Simulation summary

At the HSE06+SOC level, holes in GeO (Pca21) shows a highest power factor over relaxation time (300 K) of 5.1 ×10¹⁰ W/(m K² s), a highest power factor over relaxation time (600 K) of 13 ×10¹⁰ W/(m K² s) and a highest power factor over relaxation time (900 K) of 23 ×10¹⁰ W/(m K² s).

According to r2SCAN+SOC, electrons in the conduction band of EuGe2-type calcium disilicide (P-3m1) (remark: The undoped crystal's own electrons and holes change the coefficient by 10 μV/K or more up to 10²¹ per cm³ at 300 K, up to 10²¹ at 600 K and up to 10²¹ at 900 K, and the second set's often at heavier doping and lower temperature too. Those values hang on the overlap, and on giving electrons and holes the same relaxation time. r2SCAN can close a real gap) has a highest power factor over relaxation time (300 K) of 3.1 ×10¹⁰ W/(m K² s), a highest power factor over relaxation time (600 K) of 12 ×10¹⁰ W/(m K² s) and a highest power factor over relaxation time (900 K) of 25 ×10¹⁰ W/(m K² s).

At the HSE06+SOC level, p-type conduction in trigonal Nb3TeI7 (P3m1) shows a highest power factor over relaxation time (with a coefficient of at least 100 microvolt per K, 300 K) of 6.2 ×10¹⁰ W/(m K² s).

According to r2SCAN+SOC, electrons in the conduction band of monoclinic CuBeGaSe3 (Cm) has a highest power factor over relaxation time (300 K) of 5.6 ×10¹⁰ W/(m K² s), a highest power factor over relaxation time (600 K) of 19 ×10¹⁰ W/(m K² s) and a highest power factor over relaxation time (900 K) of 35 ×10¹⁰ W/(m K² s).

According to r2SCAN+SOC, p-type conduction in orthorhombic TaSbO4 (Pnna) has a highest power factor over relaxation time (300 K) of 14 ×10¹⁰ W/(m K² s), a highest power factor over relaxation time (600 K) of 29 ×10¹⁰ W/(m K² s) and a highest power factor over relaxation time (900 K) of 38 ×10¹⁰ W/(m K² s).

According to HSE06+SOC, electrons in the conduction band of thortveitite-type yttrium disilicate has a highest power factor over relaxation time (300 K) of 3.0 ×10¹⁰ W/(m K² s), a highest power factor over relaxation time (600 K) of 8.3 ×10¹⁰ W/(m K² s) and a highest power factor over relaxation time (900 K) of 16 ×10¹⁰ W/(m K² s).

At the HSE06+SOC level, p-type conduction in trigonal ordered Ba0.5Sr0.5AgP (P-3m1) shows a highest power factor over relaxation time (300 K) of 5.3 ×10¹⁰ W/(m K² s), a highest power factor over relaxation time (600 K) of 14 ×10¹⁰ W/(m K² s) and a highest power factor over relaxation time (900 K) of 25 ×10¹⁰ W/(m K² s).

According to HSE06+SOC, p-type conduction in orthorhombic palladium tetrafluoride (PdF4) (Fdd2) (remark: The holes are so heavy that they may hop rather than move in bands, which the calculation assumes) has a highest power factor over relaxation time (300 K) of 11 ×10¹⁰ W/(m K² s), a highest power factor over relaxation time (600 K) of 15 ×10¹⁰ W/(m K² s) and a highest power factor over relaxation time (900 K) of 16 ×10¹⁰ W/(m K² s).

According to HSE06+SOC, electrons in the conduction band of monoclinic Na2BaSi2O6 (P21) has a highest power factor over relaxation time (300 K) of 2.8 ×10¹⁰ W/(m K² s), a highest power factor over relaxation time (600 K) of 7.8 ×10¹⁰ W/(m K² s) and a highest power factor over relaxation time (900 K) of 14 ×10¹⁰ W/(m K² s).

According to HSE06+SOC, p-type conduction in orthorhombic Ag2HgSiS4 (Pmn21) has a highest power factor over relaxation time (with a coefficient of at least 100 microvolt per K, 300 K) of 4.8 ×10¹⁰ W/(m K² s).

According to HSE06+SOC, p-type conduction in orthorhombic Bi3ScO7 (C2221) has a highest power factor over relaxation time (300 K) of 14 ×10¹⁰ W/(m K² s), a highest power factor over relaxation time (600 K) of 23 ×10¹⁰ W/(m K² s) and a highest power factor over relaxation time (900 K) of 25 ×10¹⁰ W/(m K² s).

According to r2SCAN+SOC, electrons in the conduction band of Sr2LuNbO6 double perovskite has a highest power factor over relaxation time (300 K) of 25 ×10¹⁰ W/(m K² s), a highest power factor over relaxation time (600 K) of 54 ×10¹⁰ W/(m K² s) and a highest power factor over relaxation time (900 K) of 75 ×10¹⁰ W/(m K² s).